Calculated properties

r²SCAN+D3(BJ)+SOC gives rhombohedral PtKF₆ [R-3m, no. 166] a volume of 14.6 Å³ per atom.
HSE06 predicts that a substitutionally disordered alloy of ZnSn(Sb₀.₂₅As₀.₇₅)₂ [I-42d, no. 122] has a calculated band gap with spin-orbit coupling of 0.44 eV and a calculated gap bowing of 0.79 eV.
r²SCAN+U predicts that a neutral vacancy on the O sublattice (v_O) in monoclinic V₂O₃ (Wyckoff position 8f (0.15, 0.4, 0.76), in the O-rich limit) has a change of net moment of 2 μB.
r²SCAN gives tetragonal Ir₄NiTi₅ [P4/mmm, no. 123] a shear modulus of 78.9 GPa, a Young's modulus of 212 GPa, a Poisson ratio of 0.35, a density of 12.2 g/cm³, a hydrostatic bulk modulus of 229 GPa and a universal anisotropy index of 0.17.
PBEsol gives tetragonal Al₂Se₅ [I4/m, no. 87] (-1% [100] uniaxial strain) a lowest optical phonon at the zone centre (negative if imaginary) of 98.50 cm⁻¹, a mean electronic relative permittivity of 10.40 and a long-wavelength refractive index (mean over directions) of 3.225.
HSE06 predicts that rhombohedral Ta₂Ra₃O₈ [R-3m, no. 166] has a calculated band gap of 5.71 eV.
r²SCAN+SOC predicts that free carriers (electrons) in triclinic AlRbAs₂O₇ [P-1, no. 2] has a highest power factor over relaxation time (300 K) of 2.9 ×10¹⁰ W/(m K² s), a highest power factor over relaxation time (600 K) of 7.9 ×10¹⁰ W/(m K² s) and a highest power factor over relaxation time (900 K) of 14 ×10¹⁰ W/(m K² s).
r²SCAN+rVV10 with HSE06 band edges predicts that N at the O position (N_O) in rhombohedral Pb₂O₃ [R-3, no. 148] (remark: further charges may be stable) has a unpaired electrons (charge +2) of 1, a unpaired electrons (charge +1) of 0.00, a unpaired electrons (charge 0) of 1 and a unpaired electrons (charge -1) of 0.00.
r²SCAN gives the vacancy-Ca pair (V_Ga–Ca_Ga) in hexagonal GaN (remark: the host may rearrange around Ca_Ga–v_Ga(0); Ca_Ga–v_Ga can rearrange into a lower defect) a binding energy (positive if they attract) (Ca_Ga(-1) + v_Ga(+1) → Ca_Ga–v_Ga(0)) of 1.53 eV.
r²SCAN+U gives triclinic MnNb₃P₆O₂₄ [P1, no. 1] a bulk modulus of 61 GPa.
r²SCAN gives tetragonal BiAgOTe [P4/nmm, no. 129] a bulk over shear modulus of 2.50, a longitudinal sound speed of 3.49 km/s, a transverse sound speed of 1.79 km/s, a mean sound speed of 2.00 km/s, a Debye temperature of 215 K and a minimum lattice thermal conductivity of 0.51 W/(m K).
r²SCAN predicts that orthorhombic Fe₂Zr₃Si₃ [Cmcm, no. 63] has a mean Bader charge (Zr) of 1.43 e, a mean Bader charge (Fe) of -0.42 e and a mean Bader charge (Si) of -1.15 e.